Simulation summary

Ti3GeO8 (P4_122) | r2SCAN | volume 11 Å³ per atom
MgHfPb2O6 (F-43m) | LDA (VWN) | calculated band gap 1.3 eV